DFT results

DFT (r2SCAN) gives B8 Hf3 V1 (P6/mmm) an E_form of -0.98 eV per atom.
DFT (r2SCAN) gives Mn1 Pt1 Ti2 (P4/mmm) a first-neighbor distance r(Ti–Mn) of 2.59 Å and a first-neighbor distance r(Ti–Pt) of 2.71 Å.
r2SCAN+rVV10 predicts that Ba5 O1 Se4 (I4) has a bulk modulus of 39 GPa.
r2SCAN+U predicts that Ca2 Co1 O6 Ta1 (P2₁/m) has an E_form of -2.85 eV per atom.
DFT (r2SCAN) gives TbAu2Al2 (P4/nmm) a resistivity ρa at room temperature of 16 micro-ohm cm and a ρ (I ∥ c) at room temperature of 25 micro-ohm cm.
LDA (VWN) predicts that LaIrPdSb2 (P4/nmm) has a near-Fermi-level density of states (DOS, window half-width ≈ 0.4 eV) of 0.452 states/eV per atom.
r2SCAN+rVV10 gives BaHfSe3 (P-1) a main component Vzz of the EFG tensor at Ba of 4.96 ×10²¹ V/m², a quadrupole asymmetry parameter for barium of 0.70, a magnitude of CQ(Ba) of 28.3 MHz and a highest-frequency Ba NQR line of 15.3 MHz.
r2SCAN+rVV10 with HSE06 band edges gives Li on Mg's site in Mg(NH3)2Cl2 (C2/m) (in equilibrium with the phases into which the crystal would decompose) (remark: The perfect crystal gains by a distortion that a defect or a carrier set off in another calculation, so it is probably unstable at 0 K, and these numbers are for the undistorted form) a defect formation energy at mid-gap of 1.28 eV.
r2SCAN+rVV10 with HSE06 band edges gives O_{Bi} in Ba1 Bi2 Mg2 (P3̄m1) an ε(+/0) − Ev of 0.52 eV, an Ec − ε(+/0) of 0.60 eV, an ε(0/-) − Ev of 0.92 eV and an Ec − ε(0/-) of 0.20 eV.
r2SCAN+U predicts that Ba3 Fe2 O9 Pb1 (P3̄m1) has a plasma frequency of 2.03 eV, a Fermi-surface rms average of vF of 3.94 ×10⁵ m/s, a ρλ of 49.6 ×10⁻¹⁶ Ω m², a minimum plasma frequency of 2.01 eV, a max. plasma freq. of 2.04 eV and a resistivity × MFP along the best axis of 49.1 ×10⁻¹⁶ Ω m².
r2SCAN+rVV10 gives In2 Se1 Sn1 (I4̄2d) (300 K) a median free path of the heat carriers of 97 nm, a median group velocity of heat-carrying phonons of 1.7 km s⁻¹ and a median lifetime of heat-carrying phonons of 58 ps.
r2SCAN+rVV10 shifted to the HSE06 gap predicts that C₁₂H₁₂Cl₂N₂O₃ (P1̄) has a calculated excess of the optical onset over the energy gap of 0.00 eV, a direct optical absorption onset E_onset at 10 μm⁻¹ of 3.08 eV, a linear absorption coefficient (direct transitions, 589 nm) of 0.00 per μm and a photovoltaic efficiency limit of a 0.5 μm film from direct optical transitions of 3.4 %.